First-principles data

Task: estimate the DFT (r2SCAN) result for AlNaSe$_2$S (Cm).
Answer: mean distance from the Al site to its 8 nearest neighbours 2.994 Å